DFT results

## C21H17ClFN3O2 (space group P1, No. 1)
r2SCAN+rVV10 results
C 2p orbital occupancy per atom: 2.7
occupied C 2p band center relative to the valence band maximum: -4.93 eV
H 1s orbital occupancy per atom: 0.7
occupied H 1s band center relative to the valence band maximum: -5.55 eV
O 2p orbital occupancy per atom: 4.6
occupied O 2p band center relative to the valence band maximum: -2.95 eV

## lead hexafluorozirconate (PbZrF6) (space group Fm-3m, No. 225)
DFT (PBEsol) results
lowest zone-center optical phonon frequency (negative if imaginary): 20.11 cm^-1
orientationally averaged electronic relative permittivity εr,∞: 2.262
static refractive index n(0) averaged over directions: 1.504
linear birefringence (e-ray index minus o-ray index): 0.000

## Cu8In6RhSnO16 (space group R-3m, No. 166)
r2SCAN meta-GGA results
crystallographic density Dx: 6.43 g/cc
cohesive energy: 4.34 eV per atom
D(EF): 0.044 per eV per atom

## Tb7FeI12 (space group R-3, No. 148)
HSE06 hybrid DFT results
remark: 4f moments left out
max. abs. magnetic moment per Fe atom (within atomic spheres): 1.55 Bohr magnetons
max. abs. magnetic moment per Tb atom (within atomic spheres): 0.12 Bohr magnetons

## SbF5 (space group C2/c), (110) surface, ending in F over F, F, F and F
r2SCAN+rVV10 results
surface energy γ: 0.14 J/m2

## ScTi3Ru4 (space group Pmmm, No. 47)
r2SCAN meta-GGA results
plasma frequency ωp: 4.91 eV
Fermi velocity vF (rms): 7.36 ×10⁵ m/s
electrical resistivity times electron MFP: 15.8 ×10⁻¹⁶ Ω m²
minimum plasma energy ħω_p: 4.26 eV
highest plasma frequency ωp in any direction: 5.28 eV
electrical resistivity times electron mean free path (ρ·λ) for transport along the best axis: 13.4 ×10⁻¹⁶ Ω m²

## Gd3S2F4 (space group I4/mmm)
PET-OMat-S (machine-learned potential) results
average volume per atom: 16.9 Å³ per atom

## clinopyroxene CaMgGe2O6, for T = 600 K
r2SCAN meta-GGA results
phonon frequency below which 50% of the heat is carried: 89 cm^-1
phonon frequency below which 90% of the heat is carried: 350 cm^-1

## KEuSiS4 (space group P21, No. 4)
DFT (PBEsol) results
site-resolved spin magnetic moment of Eu: 6.35 Bohr magnetons

## Sc5SbSe4 (space group C2/m, No. 12)
r2SCAN meta-GGA results
lattice parameter a: 6.805 Å
cell parameter along the b axis: 19.61 Å
c: 3.918 Å

## ThZn4Ga3 (space group P4/mmm, No. 123)
r2SCAN meta-GGA results
σ_abs/V for a small spherical nanoparticle in water at λ = 400–700 nm: 9.4 μm²/μm³
σ_abs/V for a small spherical nanoparticle in water at λ = 700–1350 nm: 5.4 μm²/μm³

## MoGeP (space group P4/nmm)
HISS results
K0: 198 GPa

## CaCrF4 (space group I4/mcm, No. 140)
r2SCAN+U results
EFG tensor eigenvalue Vzz for Ca: 1.36 ×10²¹ V/m²
ηQ(Ca): 0.00
absolute value of eQV_zz/h at the calcium nucleus: 1.34 MHz
highest pure quadrupole resonance frequency of calcium: 0.288 MHz
EFG tensor eigenvalue Vzz for Cr: -0.36 ×10²¹ V/m²
ηQ(Cr): 0.96

## SrMgZn2 (space group Pnma, No. 62)
r2SCAN meta-GGA results
Zn 3d orbital occupancy per atom: 10
zinc 3d band centre (filled states only, Fermi level at zero): -7.40 eV

## chalcopyrite-ordered InGaAs2
DFT (PBEsol) results
formation enthalpy: -0.25 eV per atom

## Sr2LaMg (space group P4mm)
r2SCAN meta-GGA results
interband contribution to ε2 at 3 eV: 4.8
interband contribution to ε2 at 5 eV: 2.7

## BiNi2FeO6 (space group R3, No. 146)
r2SCAN+U and HSE06 results
band center of the strongest IR absorption: 432 cm^-1
IIR of the strongest band: 1769 km/mol
infrared intensity sum: 7036 km/mol
highest polar LO phonon frequency: 626 cm^-1

## Y7IrV8O32 (001) surface (space group I-4, No. 82)
r2SCAN meta-GGA results
surface energy γ: 0.50 J/m2

## NaGaPH (space group P63mc)
HLE16 results
lowest photon energy hν with α ≥ 10 μm⁻¹: 3.146 eV
589 nm reflectivity: 19.30 %
real part of the complex refractive index at 589 nm: 2.567
extinction coefficient at 589 nm: 0.000
real part of the complex refractive index at 193 nm: 1.915
extinction coefficient at 193 nm: 1.461

## BaGaBi (space group P3m1, No. 156)
r2SCAN+rVV10 shifted to the HSE06 gap results
static index of refraction (electronic only): 4.87
optical dielectric constant: 23.7
real part of the complex refractive index at 589 nm: 4.09
birefringence in the long-wavelength limit: 1.289
birefringence value (Δn) at λ = 589 nm: 0.064
energy at which direct absorption first reaches 1 per micrometre: 0.73 eV

## BaCaMnTe3 (space group Pnma, No. 62)
r2SCAN+rVV10 results
abs(m_spin) on Mn (SOC): 4.23 Bohr magnetons

## Rb4KU3O12 (space group Im-3m, No. 229)
r2SCAN meta-GGA results
net spin magnetisation including spin-orbit coupling: 0.00 μB per formula unit

## Sc4MnRh5 (space group P4/mmm, No. 123)
r2SCAN meta-GGA results
σ_abs/V for a small spherical nanoparticle in water at λ = 400–700 nm: 21 μm²/μm³
σ_abs/V for a small spherical nanoparticle in water at λ = 700–1350 nm: 5.2 μm²/μm³

## ZnInF4 (space group P1, No. 1)
r2SCAN meta-GGA results
remark: signs depend on the cell's orientation
NLO coefficient d22: -1.65 pm/V
NLO coefficient d16: -0.64 pm/V
NLO coefficient d11: -0.44 pm/V
NLO coefficient d33: 0.31 pm/V
NLO coefficient d13: 0.23 pm/V
NLO coefficient d12: -0.15 pm/V